First-principles data

Cu₃HfO₅ [C2/m] was studied in r2SCAN meta-GGA, where its ΔH_f equals -1.57 eV atom⁻¹.